DFT results

According to r2SCAN+rVV10, AgZnCl3 in C2/c has a conventional cell volume of 934.0 Å³ and a number of formula units Z of 8.
At the PET-OMat-S (machine-learned potential) level, rhombohedral Ga₅PSb₄ in R3m shows a unit cell volume (hexagonal axes, 30 atoms) of 844.2 Å³ and a volume per atom of 28.14 Å³.
At the r2SCAN+D3(BJ) level, hexagonal titanium diselenide in P6₃mc shows a unit cell volume of 133.1 Å³ and a number of atoms in the cell of 6.
At the PET-MAD-S 1.6 (machine-learned potential) level, Sn6S3TeSe2 in Cm shows a unit-cell volume of 666.3 Å³ and a number of atoms in the cell of 24.